Simulation summary

Q: What does HSE06 give for Mg vacancy in MgO (Fm-3m)?
A: The ZPL energy for electron capture by the -1 charge state is 5.45 eV, the Franck–Condon relaxation energy on electron trapping by the -1 charge state is 1.25 eV, the average phonon energy for electron capture in charge state -1 is 65 meV, the S (Huang–Rhys, lower bound) for e⁻ capture at q = -1 is 19.3, the classical CC-diagram barrier to nonradiative electron trapping by a defect of charge -1 is 3.54 eV and the emission peak energy for radiative electron capture in charge state -1 is 4.20 eV.

Q: What does r²SCAN give for BiInSbO₆ (P4₂nm)?
A: The unscreened Drude ħω_p is 2.08 eV, the smallest principal Drude plasma energy ħω_p is 1.04 eV, the lowest plasmon energy ħω_pl is 1.23 eV, the photon-energy span of the clear window above the plasmon is 0.79 eV, the solar absorptance at zero transmittance is 77 % and the luminous transmittance T_lum for a 10 nm thin film is 77 %.

Task: estimate the r²SCAN+U result for As and Co on each other's sites in BaCo₂(AsO₄)₂ (BCAO) (R3̄) (charge: 0).
Answer: ΔE for site exchange of a nearby atom pair 4.81 eV

Task: estimate the r²SCAN result for the (0001) face of TaV₂C₂ (R3̄m).
Answer: surface energy per unit area 2.33 J m⁻²

Task: estimate the r²SCAN result for GdZnPO (R-3m).
Answer: absolute value of eQV_zz/h at the oxygen nucleus 0.954 MHz and highest ν_NQR(O) 0.286 MHz

Q: What does r²SCAN give for C14 Laves phase ZrRe₂?
A: The Fermi-level DOS including spin-orbit effects is 0.79 per eV per atom.

Q: What does r²SCAN with spin–orbit coupling give for ScTaCo2Sb2 (Pmn21) (remark: The undoped crystal's own electrons and holes change the coefficient by 10 μV/K or more up to 10¹⁹ per cm³ at 900 K, and the second set's often at heavier doping and lower temperature too. Those values hang on the gap, and on giving electrons and holes the same relaxation time. HSE06 gives these bands a gap of 1.21 eV)?
A: The thermopower S (undoped, T = 600 K) is -36 uV/K and the thermopower S (undoped, T = 900 K) is -137 uV/K.

Task: estimate the r²SCAN result for CuSi2 (Cmcm).
Answer: ρ 4.21 g/cm³, formation energy with respect to competing phases 253 meV atom⁻¹, E_coh 4.19 eV atom⁻¹ and density of states at the Fermi level 0.21 per eV per atom